| formula | symmetry | functional | result |
|---|---|---|---|
| Mn₃O₄F₂ | No. 14 | r²SCAN+U | net magnetization 1.35 T |
| CrTi₃Se₆ | No. 148 | r2SCAN | avg. Bader vol. (Cr) 11.4 Å^3; avg. Bader vol. (Ti) 9.9 Å^3; avg. Bader vol. (Se) 27.4 Å^3 |
| YAgCr₂O₈ | No. 82 | r2SCAN | energy above the convex hull 7 meV atom⁻¹; cohesive energy 5.16 eV per atom; crystallographic density Dx 4.94 g/cc |
| Sr2InIO6 | C2/m | r2SCAN | hole effective mass along the b axis 0.58 m_0; hole effective mass mh* at 3° from [001] 0.72 m_0; hole mass 3° off the bc-plane normal 6.2 m_0 |
| Ba₂MgGa | No. 63 | r2SCAN | theoretical band-gap energy 0.00 eV |
| HfPd9Zn2 | P4/mmm | r2SCAN | mean Bader effective charge QB of Hf 1.87 e; mean Bader effective charge QB of Pd -0.33 e; mean Bader effective charge QB of Zn 0.55 e |
| Sr₂Rh₂Ge | No. 15 | r2SCAN | EFG tensor eigenvalue Vzz for Sr 8.75 ×10²¹ V/m²; EFG asymmetry (Sr) 1; size of the Sr NMR quadrupolar coupling CQ 64.5 MHz; highest NQR transition frequency for Sr 9.83 MHz; EFG tensor eigenvalue Vzz for Rh -9.60 ×10²¹ V/m²; EFG asymmetry (Rh) 0.34 |
| Sr(H₂PO₂)₂ | No. 15 | r²SCAN+rVV10 | stiffness matrix element C46 -3.7 GPa |
| In₂AlP₃ | No. 44 | r²SCANh | ε(0) 10.9 |
| Na₃NiCo₃O₈ | No. 166 | r²SCAN+U | K/μ 1.56; longitudinal elastic wave velocity (vl) 7.22 km/s; transverse elastic wave velocity vt 4.24 km/s; Debye-averaged speed of sound 4.70 km/s; Debye temp. 654 K; lower limit of lattice thermal conductivity 1.9 W/m·K |
| ordered SrMo₀.₅W₀.₅O₃ | No. 2 | BEEF-vdW | atomic volume 13.1 A^3/atom |
| C₃FN | No. 11 | PET-OMAD-S+D3(BJ) (machine-learned potential) | lowest ω_opt(Γ) (< 0 if imaginary) 44.14 cm-1 |
| Y10RhAl3 | P63/mmc | r2SCAN | plasma frequency 1.63 eV; r.m.s. Fermi speed 1.71 ×10⁵ m/s; ρλ 35.7 ×10⁻¹⁶ Ω m²; smallest principal plasma frequency 1.11 eV; maximum plasma energy ħω_p 1.84 eV; resistivity–mean free path product along the best axis 28.2 ×10⁻¹⁶ Ω m² |
| TbAuSn | P63mc | r2SCAN | mean Bader effective charge QB of Tb 1.60 e; mean Bader effective charge QB of Au -1.33 e; mean Bader effective charge QB of Sn -0.27 e |
| KTi3Bi5 | P6/mmm | r²SCAN+rVV10 | NN Ti–Bi separation 2.88 angstrom; NN Ti–Ti separation 2.88 angstrom; NN K–Bi separation 3.94 angstrom |
| Ra₂VS₄ | No. 11 | HSE06 | theoretical smallest direct band-gap energy Eg,dir 1.92 eV; theoretical electronic band gap Eg with SOC included 1.90 eV |